Within PBE, chromium(III) oxychloride (space group Pmmn) (remark: from a calculation that gave no moduli) is found to have an elastic constant C11 of 124 GPa, an elastic constant C12 of 20.7 GPa, an elastic constant C13 of 0.9 GPa, an elastic constant C33 of 2.5 GPa, an elastic constant C44 of 0.4 GPa and an elastic constant C66 of 39.0 GPa.